Calculations on antifluorite potassium polonide with r2SCAN+rVV10 yield a mean Bader charge (K) of 0.77 e and a mean Bader charge (Po) of -1.53 e. With r2SCAN+U, we obtain for NiCa₂TeO₆ (P2₁/c, no. 14) a mean Bader charge (Ca) of 1.61 e, a mean Bader charge (Ni) of 1.39 e, a mean Bader charge (Te) of 3.41 e and a mean Bader charge (O) of -1.34 e. With r²SCAN, we obtain for NbHf₃C₂As₂ (P3m1, no. 156) a mean Bader charge (Hf) of 1.84 e, a mean Bader charge (Nb) of 1.51 e, a mean Bader charge (C) of -2.13 e and a mean Bader charge (As) of -1.38 e. With r²SCAN, we obtain for TiPd9Zn2 (P4/mmm) a mean Bader charge (Ti) of 1.61 e, a mean Bader charge (Pd) of -0.30 e and a mean Bader charge (Zn) of 0.55 e. Calculations on TlFr₃As (Cmcm, no. 63) with r2SCAN+rVV10 yield a mean Bader charge (Fr) of 0.57 e, a mean Bader charge (Tl) of -0.29 e and a mean Bader charge (As) of -1.42 e. With r2SCAN+U, we obtain for Ca3Mn2V3O12 (Ia-3d) a mean Bader charge (Ca) of 1.63 e, a mean Bader charge (Mn) of 1.63 e, a mean Bader charge (V) of 2.19 e and a mean Bader charge (O) of -1.23 e. Calculations on NpKF₄ (Cmmm, no. 65) with r2SCAN+U yield a mean Bader charge (K) of 0.90 e, a mean Bader charge (Np) of 2.37 e and a mean Bader charge (F) of -0.82 e. With r²SCAN, we obtain for Zn₂AgCa₅ (I4/mcm, no. 140) a mean Bader charge (Ca) of 1.24 e, a mean Bader charge (Ag) of -2.57 e and a mean Bader charge (Zn) of -1.79 e.